Computed values

* V3Fe12Al (P-6m2): PBE volume of the unit cell 185.3 Å³, number of formula units Z 1, volume per atom 11.58 Å³
* ScCd2 (Cmcm): r2SCAN unit-cell volume 259.0 Å³, number of formula units Z 4
* SrAuPb2Ge (I4mm): PET-OMAD-S (machine-learned potential) cell volume 271.4 Å³, number of atoms in the cell 10
* BaZnOSe (P63mc): r2SCAN+rVV10 unit cell volume 181.1 Å³, number of formula units Z 2